Computed values

| formula | space group | functional | result |
|---|---|---|---|
| Ba2SmInS5 | Cmc2_1 | r²SCAN+rVV10 | hole mass (along b) 0.54 m_e; hole mass (along a) 3.1 m_e; hole mass (along c) 3.3 m_e |
| Li2MgSiS4 | Pmn2_1 | r2SCAN meta-GGA | hole mass (along a) 0.71 m_e; hole mass (along c) 4.0 m_e; hole mass (along b) 45 m_e |
| K3MnCl5 | I4/mcm | r²SCAN+U+rVV10 | hole mass (in the ab plane) 16 m_e; hole mass (along c) 21 m_e |
| TaO2I | Cmcm | r²SCAN+rVV10 | hole mass (along a) 0.42 m_e; hole mass (along c) 1.4 m_e; hole mass (along b) 2.2 m_e |
| RbCeF5 | C2/c | r2SCAN meta-GGA | hole mass (at 15° from the normal to the bc plane) 9.2 m_e; hole mass (at 15° from c) 12 m_e; hole mass (along b) 40 m_e |
| TaOBrCl2 | C2/m | r²SCAN+rVV10 | hole mass (along b) 2.9 m_e; hole mass (at 10° from the normal to the ab plane) 6.9 m_e; hole mass (at 10° from a) 33 m_e |
| SrGe4O9 | P321 | r2SCAN meta-GGA | hole mass (along c) 2.6 m_e |
| C12H17NS | P2_1 | r²SCAN+rVV10 | hole mass (along a) 1.8 m_e; hole mass (along b) 33 m_e |
| Ra2LuMoO6 | Immm | r²SCAN+U | hole mass (along c) 2.7 m_e; hole mass (along b) 4.1 m_e; hole mass (along a) 5.6 m_e |
| CdIn2Br4 | Pbam | r²SCAN+rVV10 | hole mass (along a) 0.50 m_e; hole mass (along c) 0.75 m_e; hole mass (along b) 4.2 m_e |
| ZrTiPt2Sn2 | Pm | r2SCAN meta-GGA | hole mass (at 9° from a) 0.99 m_e; hole mass (along b) 1.1 m_e; hole mass (at 9° from the normal to the ab plane) 1.1 m_e |
| Li3BN2 | I4_1/amd | r2SCAN meta-GGA | hole mass (in the ab plane) 1.6 m_e |
| PbSn2Se2S | Fmm2 | r²SCAN+rVV10 | hole mass (along a) 0.14 m_e; hole mass (along c) 0.16 m_e; hole mass (along b) 0.42 m_e |
| Rb2NdPuTe4 | P2/m | r²SCAN+rVV10 | hole mass (at 4° from a) 0.88 m_e; hole mass (along b) 3.2 m_e; hole mass (at 4° from the normal to the ab plane) 9.9 m_e |
| Gd2InSbO7 | Imma | r2SCAN meta-GGA | hole mass (along a) 0.69 m_e; hole mass (along b) 1.6 m_e; hole mass (along c) 4.4 m_e |
| C18H10O4 | P-1 | r²SCAN+rVV10 | hole mass (at 6° from [111]) 0.39 m_e; hole mass (at 18° from [1−1−1]) 2.8 m_e; hole mass (at 13° from [01−1]) 44 m_e |